Simulation summary

AgAl3 (space group P63/mmc, hexagonal) by r²SCAN+rVV10 → magnetic moment 0.00 μB per formula unit
CdCu3SnSiO8 (space group R3m, rhombohedral) by r2SCAN (remark: another spin order may be lower) → total spin moment 3.00 μB per formula unit
Lu2Ir3B6 (space group Cmmm) by r2SCAN → magnetic moment per formula unit 0.00 μB
K2FeF5 (space group C2/m, monoclinic) by r²SCAN+U → total spin moment per formula unit 0.00 μB
Sc2Ag (space group I4/mmm) by r2SCAN (remark: the magnetic order is undecided) → total magnetization 1.67 μB per formula unit
Ce2O2Te (space group I4/mmm, tetragonal) by PBEsol → net moment per formula unit 2.00 μB
K6VBiTe3 (space group P63mc, hexagonal) by r2SCAN (remark: the magnetic order is undecided) → net moment 2.00 μB/formula unit
LiVSe2 (space group P-3m1, trigonal) by r2SCAN → total magnetization 2.0 μB per formula unit
Li2MgIn3 (space group Pmma, orthorhombic) by r2SCAN → total magnetic moment per formula unit 0.00 μB
CaMgTi2O6 (space group R3, rhombohedral) by r²SCAN+U → magnetic moment 0.00 μB/formula unit
ThHfIr2 (space group P21/m, monoclinic) by r2SCAN → magnetic moment 0.00 μB per formula unit
La6AuIn2 (space group P-62m, hexagonal) by r2SCAN → magnetic moment 0.95 μB/formula unit
Hf3ZrB4N (space group Pmmm, orthorhombic) by PBEsol → net magnetic moment 0.00 μB per formula unit
CoPd7 (space group Fm-3m, cubic) by PBEsol (remark: doubtful) → magnetic moment per formula unit 4.02 μB
Hf3Ge (space group P42/n, tetragonal) by revTPSS → net moment per formula unit 0.00 μB
LaMnTiGe2 (space group I-4m2, tetragonal) by PBEsol (remark: other calculations of this phase find no net moment) → total magnetic moment per formula unit 1.59 μB
Sn3O5Te (space group Pmn21, orthorhombic) by r²SCAN+rVV10 → net magnetic moment 0.00 μB per formula unit
Cr2InB (space group P63/mmc, hexagonal) by mBEEF (remark: another spin order may be lower) → magnetic moment 2.91 μB/formula unit
schafarzikite-type ZnSb2O4 by r²SCAN+rVV10 → magnetic moment per formula unit 0.00 μB
Hf5CuSb3 (space group P63/mcm) by r²SCAN+rVV10 → magnetic moment 0.00 μB/formula unit
Ba2Gd5Sb3Te4 (space group P3m1, trigonal) by r2SCAN (remark: the magnetic order is undecided) → net moment per formula unit 7.73 μB
TiCo3Ga2 (space group P-3m1) by r2SCAN → net magnetic moment 0.00 μB per formula unit
Fe3P2O10 (space group C2/m, monoclinic) by BLYP (remark: another spin order may be lower) → total magnetic moment 11.67 μB/formula unit
Li2Cd2Ti (space group P4/m, tetragonal) by PBEsol (remark: another spin order may be lower) → magnetic moment 1.51 μB/formula unit
Pt6Cu2Al (space group P42/mnm, tetragonal) by r2SCAN → magnetic moment 0.00 μB per formula unit
La2YTa2NbO12 (space group C2/c, monoclinic) by HSEsol → net moment 0.00 μB/formula unit
LiVPO5 (space group Aem2, orthorhombic) by r2SCAN (remark: another spin order may be lower) → magnetic moment 1.00 μB/formula unit
Ba2Zr2CdAl7 (space group P-3m1, trigonal) by r2SCAN → total magnetic moment per formula unit 0.00 μB
Rb3NpPu2Se6 (space group C2/m) by r²SCAN+rVV10 → total spin moment 14.00 μB/formula unit
Cu3CrSe4 (space group P-43m, cubic) by r2SCAN → total spin moment 1.00 μB per formula unit
V3NiSb5 (space group P21, monoclinic) by r²SCAN+rVV10 → net magnetic moment 0.00 μB/formula unit
Hf8N7 (space group P-3m1, trigonal) by r2SCAN → net moment 0.00 μB/formula unit